Computed values

Within r2SCAN+D4, Hg4Br3Cl3I2 [Fmm2] (remark: doubtful: it includes the strain energy of another functional's geometry) is found to have a mixing energy relative to Hg2Br3I and Hg2Cl3I in the Pmm2 structure of 3.734 meV per atom.